First-principles data

formula & symmetry & functional & remark & enthalpy of formation [eV/atom] \\
\hline
monoclinic KVTeO$_5$ & P2$_1$/c & DFT (r2SCAN) & - & -2.00 \\
rhombohedral HfInSe$_2$ & R$\bar{3}$m & DFT (LDA) & doubtful: it includes the strain energy of another functional's geometry & -0.90 \\
Mn2Al3Si3O11(OH)3 & P21/m & BLYP & - & -2.38 \\
trigonal Nb$_3$ICl$_7$ & P3m1 & r2SCAN+rVV10 & - & -1.52 \\
monoclinic C$_2$H$_8$N$_2$ & P2$_1$/c & r2SCAN+rVV10 & - & -0.21 \\
tetragonal FePbGe & P4/mbm & MACE-MPA-0 (machine-learned potential) & - & 0.26 \\
SrFeCl4 & I4122 & r2SCAN+U+rVV10 & - & -1.96 \\
hexagonal TaWIr$_6$ & P$\bar{6}$m2 & DFT-PBEsol & - & -0.53 \\
orthorhombic La$_3$Pd$_2$Cu$_9$ & Immm & DFT (r2SCAN) & - & -0.26 \\
Sc2SiTe & R-3m & DFT (r2SCAN) & - & -1.07 \\
C3H14F2N2O13S2U2 & P21 & r2SCAN+rVV10 & - & -1.42 \\
Eu2CuZn & R3m & rVV10 & - & -0.19 \\
tetragonal Cs$_3$CdCl$_5$ & I4/mcm & r2SCAN+rVV10 & - & -2.05 \\
monoclinic Sr$_3$YFeN$_4$ & P2$_1$/c & DFT (r2SCAN) & - & -0.98 \\
rhombohedral Y$_2$Zr$_2$N$_3$ & R$\bar{3}$m & DFT (r2SCAN) & - & -1.66 \\
Pd2Cd5Au & Cmmm & DFT (LDA) & - & -0.26 \\